First-principles data

* Cu<sub>2</sub>CdTiSTe<sub>3</sub> (space group Cm, no. 8): DFT-r2SCAN mean distance from the Ti site to its 4 nearest neighbours 2.551 Å